## zinc blende InAs, Al(i), in the growth environment that most promotes this defect
r²SCAN+rVV10 with HSE06 band edges results
remark: further charges may be stable
E_form at the VBM (q = +3): 1.01 eV
E_form at the VBM (q = +2): 1.40 eV

## GeNb2Te4 in P21/c, Se on Te's site, site 4e at 0.37 0.74 0.12, in the growth that favours it most
r²SCAN+rVV10 with HSE06 band edges results
E_form at the VBM (q = 0): 0.09 eV

## CaMgB14 in Imma, Al on B's site, site 16j at 0.16 0.06 0.84, in the growth that favours it most
r²SCAN with HSE06 band edges results
E_form at the VBM (q = +2): 4.07 eV
E_form at the VBM (q = +1): 3.42 eV
E_form at the VBM (q = 0): 3.89 eV

## Te2SeO7 in No. 31, Sb(Te), host decomposition products as atomic reservoirs
r²SCAN+rVV10 with HSE06 band edges results
E_form at the VBM (q = +1): -0.60 eV
E_form at the VBM (q = -1): 2.96 eV

## Zn2SiO4 phase III, O(i), in the growth environment that most promotes this defect
r²SCAN with HSE06 band edges results
E_form at the VBM (q = +2): 2.18 eV
E_form at the VBM (q = +1): 1.98 eV
E_form at the VBM (q = 0): 3.33 eV
E_form at the VBM (q = -1): 6.00 eV
E_form at the VBM (q = -2): 9.91 eV

## SrMoN3 in No. 1, Si(N), 1a site (0.65, 0.38, 0.68), in equilibrium with the host's decomposition products
r²SCAN with HSE06 band edges results
E_form at the VBM (q = +3): 1.17 eV
E_form at the VBM (q = +2): 1.94 eV

## Sm2Ti2O5S2 in I4/mmm, Sm vacancy, in the growth that favours it most
r²SCAN with HSE06 band edges results
remark: further charges may be stable
E_form at the VBM (q = +1): 2.17 eV
E_form at the VBM (q = -1): 4.19 eV
E_form at the VBM (q = -3): 5.56 eV

## Nb9O21(PO4) in No. 82, N(O), Wyckoff position 8g (0.05, 0.12, -0.0), chemical potential limit giving the lowest defect formation energy
r²SCAN with HSE06 band edges results
remark: By its imaginary polar vibration the perfect crystal would distort at 0 K, and these numbers are for the undistorted form
E_form at the VBM (q = +3): -3.19 eV
E_form at the VBM (q = +2): -1.48 eV
E_form at the VBM (q = 0): 2.71 eV
E_form at the VBM (q = -1): 4.34 eV

## Cu2CdSnTe2S2 in No. 42, V(S), in the growth environment that most promotes this defect
r²SCAN+rVV10 with HSE06 band edges results
remark: further charges may be stable
E_form at the VBM (q = 0): 1.15 eV

## Cs3Bi2Br9 perovskite, V(Br), 6i site at (0.16, 0.84, 0.66), under the growth conditions most favorable for the defect
r²SCAN+rVV10 with HSE06 band edges results
E_form at the VBM (q = +1): -0.80 eV
E_form at the VBM (q = 0): 1.06 eV
E_form at the VBM (q = -1): 3.86 eV

## cuspidine-type Pr4Ga2O9, Pr(Ga), 4e site at (0.15, 0.19, 0.62), most favorable growth conditions for the defect
r²SCAN with HSE06 band edges results
remark: further charges may be stable
E_form at the VBM (q = -1): 6.91 eV
E_form at the VBM (q = -2): 11.16 eV

## Ga2GeSe in No. 122, Ge(Ga), in the growth environment that most promotes this defect
r²SCAN with HSE06 band edges results
E_form at the VBM (q = +1): 0.31 eV
E_form at the VBM (q = 0): 1.45 eV
E_form at the VBM (q = -1): 2.70 eV

## 2H-CuScO2, C(O), in the growth environment that most promotes this defect
r²SCAN with HSE06 band edges results
remark: further charges may be stable
E_form at the VBM (q = 0): 7.45 eV
E_form at the VBM (q = -1): 9.20 eV
E_form at the VBM (q = -2): 11.54 eV

## ZnO2 in Pa-3, Zn vacancy, in equilibrium with the phases into which the crystal would decompose
r²SCAN with HSE06 band edges results
E_form at the VBM (q = -2): 3.83 eV

## Ag2HgSnTe3S in No. 8, N(Te), Wyckoff position 4b at (0.12, 0.24, 0.73), most favourable chemical potential limit for the defect
r²SCAN+rVV10 with HSE06 band edges results
E_form at the VBM (q = +1): 4.27 eV
E_form at the VBM (q = 0): 3.94 eV
E_form at the VBM (q = -1): 3.97 eV

## Sc(TeO3)F in No. 52, Sc(Te), in the growth environment that most promotes this defect
r²SCAN with HSE06 band edges results
E_form at the VBM (q = +1): 1.18 eV
E_form at the VBM (q = 0): 2.32 eV
E_form at the VBM (q = -1): 3.92 eV

## Ba2InGaO5 in No. 74, Mg(In), in the growth environment that most promotes this defect
r²SCAN with HSE06 band edges results
remark: further charges may be stable
E_form at the VBM (q = +1): 1.51 eV
E_form at the VBM (q = -1): 1.61 eV

## Ca4As3 in No. 55, N(As), 8i site at (0.16, 0.18, 0.23), under the growth conditions most favorable for the defect
r²SCAN+rVV10 with HSE06 band edges results
remark: further charges may be stable
E_form at the VBM (q = +2): 0.87 eV
E_form at the VBM (q = 0): 1.31 eV
E_form at the VBM (q = -1): 2.36 eV

## Ag2Ga2Te3Se in C2, Te vacancy, site 2a at 0 0.71 0, in the growth that favours it most
r²SCAN+rVV10 with HSE06 band edges results
remark: further charges may be stable
E_form at the VBM (q = +2): 1.70 eV
E_form at the VBM (q = +1): 2.45 eV
E_form at the VBM (q = 0): 2.23 eV
E_form at the VBM (q = -1): 2.97 eV
E_form at the VBM (q = -2): 3.67 eV

## Ca4(CN2)N2 in Pnma, interstitial N, in the growth that favours it most
r²SCAN with HSE06 band edges results
E_form at the VBM (q = +1): 0.77 eV
E_form at the VBM (q = 0): 1.78 eV
E_form at the VBM (q = -1): 3.55 eV
E_form at the VBM (q = -3): 7.74 eV

## Cd2B2O5 in P-1, B vacancy, site 2i at 0.32 0.87 0.18, in the growth that favours it most
r²SCAN with HSE06 band edges results
E_form at the VBM (q = +2): 1.36 eV
E_form at the VBM (q = +1): 2.15 eV
E_form at the VBM (q = 0): 3.40 eV
E_form at the VBM (q = -1): 5.71 eV
E_form at the VBM (q = -2): 8.92 eV
E_form at the VBM (q = -3): 12.43 eV

## LaSiBO5 stillwellite in No. 144, H(i), in the growth environment that most promotes this defect
r²SCAN with HSE06 band edges results
E_form at the VBM (q = +1): -1.86 eV
E_form at the VBM (q = -1): 6.26 eV

## Ag2CdGeTeSe3 in No. 8, Sb(Ge), in the growth environment that most promotes this defect
r²SCAN+rVV10 with HSE06 band edges results
E_form at the VBM (q = +1): 0.48 eV
E_form at the VBM (q = 0): 0.95 eV
E_form at the VBM (q = -1): 1.80 eV

## BaCuSeF in No. 129, V(F), in the growth environment that most promotes this defect
r²SCAN with HSE06 band edges results
E_form at the VBM (q = +1): 0.69 eV
E_form at the VBM (q = 0): 2.36 eV

## Na2CuH3 in No. 64, H(i), host decomposition products as atomic reservoirs
r²SCAN with HSE06 band edges results
E_form at the VBM (q = +1): -0.31 eV
E_form at the VBM (q = 0): 1.43 eV
E_form at the VBM (q = -1): 3.25 eV

## CsAgO in No. 139, V(O), in the growth environment that most promotes this defect
r²SCAN+rVV10 with HSE06 band edges results
remark: further charges may be stable
E_form at the VBM (q = +1): 0.88 eV
E_form at the VBM (q = 0): 1.57 eV

## Sc2TeO6 in P42/mnm, interstitial O, in the growth that favours it most
r²SCAN with HSE06 band edges results
remark: further charges may be stable
E_form at the VBM (q = 0): 2.92 eV
E_form at the VBM (q = -1): 5.67 eV
E_form at the VBM (q = -2): 7.88 eV

## KAgHfTe2Se in P21/m, N on Se's site, in the growth that favours it most
r²SCAN+rVV10 with HSE06 band edges results
E_form at the VBM (q = 0): 0.87 eV
E_form at the VBM (q = -1): 0.89 eV

## MgZnSeS in No. 156, Se(S), in the growth environment that most promotes this defect
r²SCAN with HSE06 band edges results
remark: Its formation energy is below zero at every Fermi level, so either the crystal takes up this defect in bulk, or a competing phase that would limit it isn't listed
E_form at the VBM (q = +2): -0.07 eV
E_form at the VBM (q = +1): -0.27 eV
E_form at the VBM (q = 0): -0.26 eV

## Mg2Si2AsP3 in No. 5, Al(Si), in the growth environment that most promotes this defect
r²SCAN with HSE06 band edges results
E_form at the VBM (q = +1): 2.11 eV
E_form at the VBM (q = 0): 1.64 eV
E_form at the VBM (q = -1): 1.69 eV

## 2H-WSe2 in P63/mmc, As on Se's site, in the growth that favours it most
r²SCAN+rVV10 with HSE06 band edges results
E_form at the VBM (q = 0): 0.91 eV
E_form at the VBM (q = -1): 1.00 eV

## 10H-ZnS, Cu(Zn), Wyckoff position 2b at (1/3, 2/3, 0.4), growth conditions that minimize the defect formation energy
r²SCAN with HSE06 band edges results
E_form at the VBM (q = +1): 0.55 eV
E_form at the VBM (q = 0): 0.54 eV
E_form at the VBM (q = -1): 1.73 eV